[DFT-r2SCAN] (100)-oriented N4Na2O12Pd surface (P21/c), O-terminated, with O and N beneath, from the bulk band edges: VBM depth below vacuum = 6.40 eV
[DFT-r2SCAN] antiperovskite CuMn3N: avg. Bader charge (Mn) = 0.79 e, avg. Bader charge (Cu) = -0.69 e, avg. Bader charge (N) = -1.68 e